First-principles data

## LiTl3V2Cl9 (space group C2/m)
r2SCAN+U results
m_h* (∥ a): 13 m0
m_h* (∥ b): 46 m0

## Gd2O2BrCl (space group P4mm, No. 99)
r2SCAN+rVV10 results
Br quadrupolar coupling constant C_Q (absolute value): 9.80 MHz
frequency of the uppermost Br NQR line: 4.90 MHz
principal EFG component V_zz at the Cl site: -3.61 ×10²¹ V/m²
(V_xx − V_yy)/V_zz at the Cl site: 0.00
Cl quadrupolar coupling constant C_Q (absolute value): 7.13 MHz
frequency of the uppermost Cl NQR line: 3.56 MHz

## RbLiUCl5 (space group C2/c, No. 15)
r2SCAN+U results
m_h* along c: 8.5 m0

## Sr3Pd4Sb4 (space group Pmmm)
r2SCAN+rVV10 results
density of states at the Fermi level with spin-orbit coupling: 0.29 per eV per atom

## LuSi (space group Cmcm, No. 63)
HSE06+D3 results
enthalpy of formation: -0.95 eV per atom

## Be5Sc (space group P6/mmm, No. 191)
PBEsol results
remark: without LO-TO splitting
highest Γ-point phonon frequency: 698 cm-1

## NaCl-type ZrP
PET-MAD-S 1.6 (machine-learned potential) results
enthalpy of formation: -1.53 eV per atom

## MgBeZn2Te4 (space group R3m, No. 160)
HSE06 results
density: 4.924 g/cm3
mean nearest-neighbour distance: 2.594 Å
lattice parameter along the a axis: 4.300 Å
lattice constant c: 42.62 Å
avg. NN distance at the Te site (4 neighbors): 2.646 Å